Calculated properties

Q: What does r2SCAN+rVV10 give for BaYCuSe₃ (P2₁/m)?
A: The effective mass of electrons along the crystallographic b axis is 0.29 m0, the me* along a is 0.43 m0 and the effective mass of electrons along the ab-plane normal is 41 m0.

Task: estimate the r2SCAN result for MgAgAu2 (Fm-3m).
Answer: CIELAB lightness L* 93, CIE 1976 a* coordinate 0.00, yellowness (b*) 0.00 and CIELAB chroma 1

Q: What does r2SCAN+rVV10 shifted to the HSE06 gap give for Sc₂Se₃ (scandium(III) selenide) (P2₁/m)?
A: The refractive index n (λ → ∞) is 2.79, the optical dielectric constant is 7.79, the optical constant n at 589 nm is 3.24, the long-wavelength Δn is 0.159, the optical birefringence at 589 nm is 0.291 and the photon energy hν at the 1 per micron onset of direct absorption is 2.12 eV.

Q: What does r2SCAN+rVV10 give for C₅H₆OS (P2₁2₁2₁)?
A: The calculated smallest direct band-gap energy Eg,dir is 3.72 eV.

Q: What does r2SCAN give for Ta₅Nb₆Pt (Immm)?
A: The N(EF) with SOC is 0.92 per eV per atom and the SOC-corrected cohesive energy is 6.88 eV per atom.

Q: What does PBEsol give for SrLaYAg (P4mm)?
A: The electronic density of states near the Fermi level (within about 0.2 eV) is 1.173 states/eV per atom, the average vF is 2.664 10⁵ m/s, the Hill shear modulus is 16.83 GPa, the E_VRH is 42.85 GPa, the c11 is 59.88 GPa and the c12 is 14.18 GPa.

Task: estimate the r2SCAN result for Zr₂AgZn (P4mm).
Answer: volume-normalized absorption cross section of a small nanosphere in water (400–700 nm) 13 μm²/μm³ and volume-normalized absorption cross section of a small nanosphere in water (700–1350 nm) 4.8 μm²/μm³

Task: estimate the HSE06 result for Y₃Ru₂Pb (P4/mmm).
Answer: electronic density of states near the Fermi level (within about 0.2 eV) 0.433 states/eV per atom

Q: What does BLYP give for MnCo2Sn (Fm-3m) (+1.5% biaxial strain in the (111) plane)?
A: The magnetization M is 1.25 μ_B/atom.
In experiments on unstrained MnCo2Sn (Fm-3m), the saturation moment per atom is 1.27 μB.

Q: What does r2SCAN+rVV10 give for a-Ge₁₇Se₅₀Te₃₃ (remark: a learned potential made the glass)?
A: The density ρ is 4.79 g/cm³.

Q: What does a photodiode's simulation (drift-diffusion, with HSE06's gap and carriers and r2SCAN's spectrum) give for Si19As4 (P3m1) (wavelength: 850, thickness: 600, diameter: 5, bias: 1.2, gap: HSE06, bands: hse06)?
A: The photodetector bandwidth is 72.26 GHz, the quantum efficiency under 850 nm illumination is 50 %, the product of 3 dB bandwidth and QE is 35.80 GHz and the photodiode saturation current density is 31105.4 A/cm².

Q: What does r2SCAN give for RbHg₂O₂ (P1̄)?
A: The electric field gradient (EFG) Vzz at rubidium nuclei is -5.46 ×10²¹ V/m², the ηQ(Rb) is 0.85, the unsigned quadrupole coupling constant (QCC) of Rb is 17.6 MHz and the highest ν_NQR(Rb) is 9.83 MHz.

Task: estimate the r2SCAN+rVV10 with HSE06 band edges result for the point defect V_H in C₆H₅Cl₂NaO₄S (P2₁/c) (Wyck. 4e, frac. coords [0.26, 0.67, 0.75]).
Answer: ZPL position for hole capture by a center of charge -1 3.22 eV, Franck-Condon shift dFC for capture of a hole by a center of charge -1 0.71 eV, mean energy of the phonons coupled to hole capture by a centre of charge -1 98 meV, Huang–Rhys factor (lower bound) for hole capture in the -1 charge state 7.2, classical energy barrier for hole capture by multiphonon emission at charge -1 2.23 eV and luminescence band maximum for radiative capture of a hole by the defect with charge -1 2.51 eV

Q: What does HSE06 give for Fr2AuAs (Cmcm)?
A: The calculated energy band gap is 1.29 eV.

Q: What does r2SCAN+U give for Cu₂NiSiO₅ (C2/m)?
A: The modulus of rigidity (G) is 49.6 GPa, the Young's modulus is 132 GPa, the Poisson's ratio is 0.33, the density ρ is 4.82 g/cm³, the bulk modulus is 123 GPa and the universal anisotropic index is 1.4.

Task: estimate the GW (G₀W₀@PBEsol) result for SnO2 (P42/mnm) (on the lattice of TiO2).
Answer: calculated energy band gap 5.03 eV
As measured, unstrained SnO2 (rutile, P42/mnm) has a band gap of 3.6 eV (single crystal).

Q: What does PBEsol+U give for CaCuO₂ (Cmmm)?
A: The wavenumber ν̃ of the most intense IR line is 483 cm⁻¹, the intensity of the strongest IR band is 672 km/mol, the total infrared absorption intensity is 2511 km/mol and the highest polar LO phonon frequency is 589 cm⁻¹.

Q: What does r2SCAN give for Y2Cu4SnGe3 (P-4m2)?
A: The average imaginary part of the interband relative permittivity (800–2500 nm) is 23.

Task: estimate the r2SCAN result for LiSrNpO₅ (C2/c).
Answer: E_f -2.83 eV per atom

Q: What does an optimally tuned hybrid give for B3 beryllium sulfide (r²SCAN-relaxed geometry)?
A: The calculated smallest direct band-gap energy Eg,dir is 7.68 eV.

Q: What does r2SCAN with HSE06 band edges give for interstitial H in AgCuGa2Se4 (I-4) (in the growth that favours it most)?
A: The E_form at the VBM (q = +1) is 0.94 eV and the E_form at the VBM (q = -1) is 3.19 eV.

Task: estimate the HSE06+D3 result for C₁₄H₁₄Cl₂CdN₂O (P1̄) (remark: doubtful).
Answer: harmonic average of the effective mass of holes over crystal directions 2.455 m0

Q: What does r2SCAN+rVV10 give for CaYBi (I4/mmm)?
A: The electric field gradient (EFG) Vzz at calcium nuclei is -2.02 ×10²¹ V/m², the ηQ(Ca) is 0.00, the unsigned quadrupole coupling constant (QCC) of Ca is 1.99 MHz, the highest ν_NQR(Ca) is 0.427 MHz, the electric field gradient (EFG) Vzz at yttrium nuclei is -5.93 ×10²¹ V/m² and the ηQ(Y) is 0.13.

Task: estimate the r2SCAN result for a neutral Li interstitial in RbScCr2O8 (C2/m) (36-atom cell, from the pure elements) (remark: doubtful).
Answer: ΔEf -2.20 eV

Q: What does r2SCAN+rVV10 give for Sb2Te2S (R-3m)?
A: The energy above the convex hull is 2 meV per atom, the cohesion energy is 2.92 eV per atom, the density ρ is 5.88 g/cm³ and the ΔEf with SOC is -0.180 eV per atom.

Task: estimate the HSE06+BSE result for C₆H₁₂N₂O₄ (P1̄) (P = 4 GPa).
Answer: binding energy E_bind of the lowest momentum-direct exciton 2.399 eV and optical gap (lowest bright exciton) 4.113 eV

Q: What does r2SCAN give for Sc₈C₄N (R3̄m)?
A: The electric field gradient (EFG) Vzz at nitrogen nuclei is -1.31 ×10²¹ V/m², the ηQ(N) is 0.00, the unsigned quadrupole coupling constant (QCC) of N is 0.648 MHz and the highest ν_NQR(N) is 0.486 MHz.

Task: estimate the PBEsol result for a (010)-oriented Ca₂MgS₃ surface (Immm) (13.8 Å thick layer).
Answer: calculated Eg^dir 2.560 eV

Task: estimate the r2SCAN result for In3Ga3Sb2P4 (Cm) (+1.6% biaxial strain in the (001) plane) (remark: without LO-TO splitting).
Answer: highest optical phonon frequency at Γ 337 cm⁻¹

Task: estimate the HSE06 result for Ga₃AlBAs₅ (R3m) (remark: doubtful: it includes the strain energy of another functional's geometry).
Answer: E_f -0.30 eV per atom

Q: What does r2SCAN give for NiPdSe₂ (P1̄)?
A: The N(EF) is 0.070 per eV per atom.

Task: estimate the r2SCAN result for HfFeGe2 (Pbam).
Answer: Hf 5d partial density of states at the Fermi level per eV per Hf atom 0.46, Fe 3d partial density of states at the Fermi level per eV per Fe atom 0.75, Ge 4s partial density of states at the Fermi level per eV per Ge atom 0.031 and Ge 4p partial density of states at the Fermi level per eV per Ge atom 0.17